Computed values

Formula	Symmetry	Functional	Remark	Result
Tl2O (thallium(I) oxide)	R-3m, #166	r2SCAN+rVV10	-	cell volume (hexagonal axes) 203.3 Å³; number of formula units Z 3; volume per atom 22.59 Å³
Hf6In2N	P-3m1	PET-OMat-S (machine-learned potential)	-	cell volume (9 atoms) 176.4 Å³; volume per atom 19.60 Å³
ordered InP0.5As0.5	P-4m2, #115	PBEsol	-	cell volume (8 atoms) 213.9 Å³; volume per atom 26.74 Å³
ordered KInI0.5Br2.5	P1, #1	PBEsol	-	cell volume 363.8 Å³; number of atoms in the cell 10
NdScSi	I4/mmm, #139	PBE	-	cell volume 293.2 Å³; number of atoms in the cell 12
Rb4IrO4	C2/m	r2SCAN	-	cell volume (18 atoms) 387.0 Å³; volume per atom 21.50 Å³
Rb2Ni3S4	Fmmm, #69	MACE-MPA-0 (machine-learned potential)	-	cell volume (36 atoms) 846.0 Å³
CsSc18C9	P-31m, #162	PBEsol	-	cell volume (Z = 1) 608.2 Å³
ZnCdSb2O7	Imma	PBEsol	-	cell volume 529.4 Å³; number of formula units Z 4; volume per atom 12.03 Å³
Ti12PdZn3	P4/mmm, #123	r2SCAN	-	cell volume (Z = 1) 259.4 Å³; volume per atom 16.21 Å³
Co2AgRu4	Imm2	SevenNet-0 (machine-learned potential)	doubtful: it relaxed to a cell whose proportions differ from the given one's by over 8%	cell volume 196.5 Å³; number of atoms in the cell 14; volume per atom 14.04 Å³
K2AgCuF6	P4/mbm	r2SCAN	-	cell volume (Z = 2) 298.2 Å³
Sc4NiCu2Al	R-3m, #166	r2SCAN	-	cell volume (hexagonal axes, Z = 3) 413.5 Å³; volume per atom 17.23 Å³
Ag4Co3IrTe8	R-3m, #166	r2SCAN+rVV10	-	cell volume (hexagonal axes, Z = 3) 1211 Å³
Be2In2Si2O7	Pc, #7	r2SCAN	-	cell volume (26 atoms) 385.3 Å³
RbK4CuO2S	P4/mmm, #123	MACE-MPA-0 (machine-learned potential)	-	cell volume 251.1 Å³; number of atoms in the cell 9; volume per atom 27.89 Å³
C10H10CdCl2N2S2	C2/c, #15	r2SCAN+rVV10	-	cell volume 1342 Å³; number of formula units Z 4; volume per atom 12.43 Å³
MgAg2SnSe4	I-42m	HSE06	-	cell volume 442.1 Å³; number of atoms in the cell 16
Pd5In	P-6m2, #187	optPBE-vdW	-	cell volume 99.83 Å³; number of atoms in the cell 6; volume per atom 16.64 Å³
KNbO3	P4mm	optB88-vdW	-	cell volume 65.84 Å³; number of formula units Z 1
ScPS4 (scandium thiophosphate)	P-1, #2	r2SCAN+D3(BJ)	-	cell volume (Z = 2) 260.8 Å³; volume per atom 21.73 Å³
greenockite (cadmium sulfide)	-	r2SCAN	-	cell volume 101.9 Å³; number of atoms in the cell 4; volume per atom 25.47 Å³
Sb	Im-3m	TPSS	-	cell volume (2 atoms) 53.24 Å³; volume per atom 26.62 Å³
Mo3ReS8	Imm2, #44	PBE+D3(BJ)	-	cell volume 411.7 Å³; number of atoms in the cell 24; volume per atom 17.15 Å³